Calculated properties

Ca$_3$Pd$_{12}$V (space group P4/mmm) / r²SCAN / total spin moment per formula unit: 0.00 μB
CoP$_2$ (space group Pnnm) / r²SCAN / total spin moment: 0.00 μB per formula unit
Cu$_2$HfO$_3$ (space group Pmmn) / r2SCAN+U+rVV10 / total magnetic moment: 0.00 μB/formula unit
Cu$_3$O$_6$U (space group R-3) / r2SCAN+U / net moment per formula unit: 0.00 μB
B$_6$C$_3$ScTh$_2$ (space group P6/mmm) / r²SCAN / net magnetisation per formula unit: 0.00 μB
C$_2$Ti$_3$ MXene (space group P6$_3$/mmc) / r²SCAN / magnetic moment per formula unit: 0.00 μB
Ba2Mn4GeP3 (space group P4/mmm) / r²SCAN / total magnetic moment per formula unit: 0.00 μB
BaFSb (space group P2$_1$/m) / r²SCAN / net moment: 0.00 μB/formula unit
CrCu$_2$Se$_4$Si (space group Pmn2$_1$) / vdW-DF2 (remark: another spin order may be lower) / net moment per formula unit: 4.0 μB
LaPtPb (space group P63/mmc) / r²SCAN / magnetic moment per formula unit: 0.00 μB
Li5Mn2BiN2 (space group Cmcm) / r²SCAN / net magnetic moment: 0.00 μB per formula unit
PuRbS$_4$V (space group P2$_1$/m) / r2SCAN+rVV10 / net magnetisation per formula unit: 6.00 μB